| crystal | symmetry | method | formation energy relative to the convex hull [meV per atom] | atomization energy per atom [eV/atom] | DOS at EF [per eV per atom] | band-structure Sommerfeld coefficient γ_band [mJ/(mol K²)] | mass per unit volume [g/cm3] | formation energy with SOC [eV/atom] |
|---|---|---|---|---|---|---|---|---|
| Zr2W4Zn3C3 | C2/c | r²SCAN | 74 | 6.17 | 0.38 | 10.7 | 11.44 | -0.285 |